[HSE12] Ba2Mg2PbGe (space group Imma): conventional cell volume = 758.0 Å³, number of atoms in the cell = 24
[r²SCAN] trigonal Cs1 Dy1 O8 S2 (space group P3̄m1): conventional cell volume = 221.8 Å³, number of formula units Z = 1
[rev-vdW-DF2] MgGe5As2 (space group P-4m2): conventional cell volume = 195.2 Å³, number of formula units Z = 1
[r²SCAN] monoclinic Ga5 O6 (space group C2/m): conventional cell volume (44 atoms) = 517.0 Å³
[r²SCAN] Na2CaS3 (space group P-1): conventional cell volume = 284.4 Å³, number of atoms in the cell = 12
[N12] K3OI (space group Pm-3m): conventional cell volume (Z = 1) = 149.1 Å³, volume per atom = 29.81 Å³
[vdW-DF] hexagonal Ni1 Pd1 V1 (space group P6̄m2): conventional cell volume = 41.15 Å³, number of atoms in the cell = 3
[HSE] zinc-blende cadmium sulfide (space group F4̄3m): conventional cell volume = 204.4 Å³, number of formula units Z = 4, volume per atom = 25.55 Å³
[GGA-PBEsol] Mg2Ti4CN (space group P-3m1): conventional cell volume (Z = 1) = 118.1 Å³
[r²SCAN] K2Au3 (space group Immm): conventional cell volume = 269.8 Å³, number of formula units Z = 2
[GGA-PBEsol] RuSbS (space group P21): conventional cell volume = 216.6 Å³, number of atoms in the cell = 12
[r²SCAN] monoclinic Ba4 O7 Ru2 S1 (space group C2/m): conventional cell volume = 459.2 Å³, number of atoms in the cell = 28
[r2SCAN+rVV10] trigonal Co2 Ga2 Rh3 Te8 (space group P3̄m1): conventional cell volume (Z = 1) = 353.1 Å³, volume per atom = 23.54 Å³
[PBE+D3(BJ)] hexagonal Al2 S1 Se1 (space group P6̄m2): conventional cell volume = 183.6 Å³, number of formula units Z = 2
[SevenNet-l3i5 (machine-learned potential)] hexagonal Mg2 Mn3 O8 (space group P6₃mc): conventional cell volume = 278.0 Å³, number of atoms in the cell = 26
[GGA-PBEsol] orthorhombic Hf1 Si4 Ti3 (space group Pmmm): conventional cell volume (8 atoms) = 118.9 Å³, volume per atom = 14.87 Å³